DFT results

r2SCAN+rVV10 predicts that monoclinic WTi₂O₇ (P2₁, monoclinic) has a density of 5.99 g/cm³, an energy above competing phases of 18 meV/atom and a cohesive energy of 6.76 eV/atom.
DFT (r2SCAN) gives trigonal Al₂Fe₃Si (P-3m1, trigonal) a density of 6.17 g/cm³.
r2SCAN+U+rVV10 predicts that orthorhombic Ni₂CuBiO₆ (Pnnm, orthorhombic) has a density of 7.40 g/cm³ and an energy above competing phases of 21 meV/atom.
DFT (r2SCAN) predicts that tetragonal AlMgZn₂Y₄ (P4/mmm, tetragonal) (m/n superlattice, m = 1, n = 1) has a density of 4.635 g/cm³, a mean distance to the nearest neighbour of 3.109 Å, a lattice constant a of 3.583 Å, a lattice constant c of 15.00 Å, a mean distance from Al to its 8 nearest neighbours of 3.130 Å and a mean distance from Mg to its 8 nearest neighbours of 3.341 Å.
vdW-DF-cx predicts that triclinic Rb₄Ge₂Sb₂OS₇Br₂ (P1, triclinic) has a density of 3.64 g/cm³ and an energy above competing phases of 45 meV/atom.
DFT (r2SCAN) gives tetragonal Fe₈V₄Tb (I4/mmm, tetragonal) a density of 7.63 g/cm³, an energy above competing phases of 76 meV/atom and a states at Fermi level of 0.54 per eV per atom.
DFT (r2SCAN) gives rhombohedral Sn₃Sr₁₄As₁₂ (R3, rhombohedral) a density of 4.77 g/cm³, an energy above competing phases of -22 meV/atom and a cohesive energy of 3.61 eV/atom.
r2SCAN+rVV10 predicts that anti-K2NiF4-type K₄OBr₂ has a density of 2.60 g/cm³, an energy above competing phases of 2 meV/atom and a cohesive energy of 3.01 eV/atom.